When Ba2CaNb3O9 (barium calcium niobium oxide) in Cmmm is calculated with PET-OMAD-S (machine-learned potential), the unit-cell volume (30 atoms) is 397.9 Å³. When the In-Sn compound In7Sn2 in P-31m is calculated with hybrid DFT (HSE06), the unit-cell volume (9 atoms) is 241.3 Å³ and the volume per atom is 26.81 Å³. We ran DFT (PBEsol) on La4Ni3PtBi4 in P-43m and found that its unit-cell volume is 299.9 Å³ and its number of atoms in the cell is 12. We ran DFT (r2SCAN) on the Sc-Mg-Au compound Sc3MgAu4 in R-3m and found that its unit-cell volume (hexagonal axes) is 454.3 Å³ and its number of formula units Z is 3. When LaRuGe (lanthanum ruthenium germanide) in P4/nmm is calculated with DFT (r2SCAN), the unit-cell volume is 133.0 Å³, the number of atoms in the cell is 6 and the volume per atom is 22.17 Å³. We ran DFT (r2SCAN) on Ni3RhSi4 in Pm and found that its unit-cell volume is 99.60 Å³ and its number of atoms in the cell is 8. When Cs2LiGaAs2 in Cmce is calculated with HSE06+D3, the unit-cell volume (Z = 8) is 1276 Å³. When Zn3TaNb2F18 (zinc tantalum niobium fluoride) in Immm is calculated with DFT (r2SCAN), the unit-cell volume (Z = 2) is 766.1 Å³. When NaGaSn2N4 (sodium gallium tin nitride) in I-42m is calculated with DFT (r2SCAN), the unit-cell volume (16 atoms) is 225.3 Å³. We ran MACE-MPA-0 (machine-learned potential) on the Mn-Fe-Co compound MnFeCo in I4mm and found that its unit-cell volume (6 atoms) is 67.12 Å³ and its volume per atom is 11.19 Å³. When Ga3Al2P2Sb3 in I-4m2 is calculated with SevenNet-l3i5 (machine-learned potential), the unit-cell volume is 517.2 Å³ and the number of atoms in the cell is 20. We ran r2SCAN+rVV10 on GeSi3As in P-3m1 and found that its unit-cell volume (Z = 2) is 215.4 Å³ and its volume per atom is 21.54 Å³.